Computed values

When SnCu3O4 (space group Fmm2, No. 42) is calculated with GGA-PBEsol, the unit-cell volume is 401.0 Å³, the number of atoms in the cell is 32 and the volume per atom is 12.53 Å³. When Cs2Na2Hf4Ge3O16 (space group Cmm2, No. 35) is calculated with r2SCANh, the unit cell volume (Z = 2) is 1108 Å³ and the volume per atom is 20.52 Å³. When La2Pd15Au2 (space group R-3m, No. 166) is calculated with r²SCAN, the cell volume V (hexagonal axes) is 989.0 Å³ and the number of atoms in the cell is 57. When Hf2WS5Te (space group P3m1, No. 156) is calculated with rVV10, the volume of the conventional unit cell (Z = 1) is 202.1 Å³. We ran r²SCAN on Y2Ni2Si (space group Immm, No. 71) and found that its conventional cell volume (Z = 2) is 177.7 Å³ and its volume per atom is 17.77 Å³. We ran vdW-DF-cx on alpha-PbO and found that its conventional cell volume is 79.36 Å³, its number of formula units Z is 2 and its volume per atom is 19.84 Å³. We ran GGA-PBEsol on Ba2TiOF6 (space group Cc, No. 9) and found that its cell volume is 602.8 Å³ and its number of atoms in the cell is 40. We ran WC on CsSn2F5 (space group I4/mmm) and found that its unit cell volume is 290.9 Å³ and its number of atoms in the cell is 16. We ran optB88-vdW on S (space group Pm-3m, No. 221) and found that its cell volume V (1 atom) is 17.94 Å³ and its volume per atom is 17.94 Å³. We ran PBE+U on MgAgVO4 (space group Pnma) and found that its volume of the conventional unit cell is 349.2 Å³, its number of atoms in the cell is 28 and its volume per atom is 12.47 Å³. We ran LDA on BaPt3Cu2 (space group P6/mmm, No. 191) and found that its volume of the unit cell is 102.8 Å³ and its number of formula units Z is 1. When AsOF (space group P2_1, No. 4) is calculated with rev-vdW-DF2, the unit cell volume (6 atoms) is 98.84 Å³. When hexagonal CsCuCl3 (space group P6_122, No. 178) is calculated with r2SCAN+rVV10, the unit cell volume (30 atoms) is 792.9 Å³ and the volume per atom is 26.43 Å³. When Al2YSc3O9 (space group P3m1, No. 156) is calculated with r²SCAN, the unit-cell volume is 161.1 Å³ and the number of atoms in the cell is 15. When Be4TeSe3 (space group I-42m) is calculated with vdW-DF-cx, the conventional cell volume is 294.9 Å³ and the number of formula units Z is 2. We ran PBE+D3(BJ) on TiSSe (space group P-3m1) and found that its unit-cell volume is 118.8 Å³, its number of formula units Z is 2 and its volume per atom is 19.79 Å³.